Computed values

LaRh3B2 (P6/mmm) by DFT-r2SCAN => imaginary part of the interband dielectric function at 0.5 eV 23, imaginary part of the interband dielectric function at 0.75 eV 23, imaginary part of the interband dielectric function at 1 eV 21, imaginary part of the interband dielectric function at 1.25 eV 26, imaginary part of the interband dielectric function at 1.5 eV 26, imaginary part of the interband dielectric function at 2 eV 16
LaAgIn3 (C2/m) by DFT-r2SCAN => imaginary part of the interband dielectric function at 3 eV 12, imaginary part of the interband dielectric function at 5 eV 5.0